DFT (r2SCAN) gives ScPd9In2 [P4/mmm] an average partial charge on scandium by Bader partitioning of 1.67 e, an average partial charge on palladium by Bader partitioning of -0.37 e and an average partial charge on indium by Bader partitioning of 0.84 e.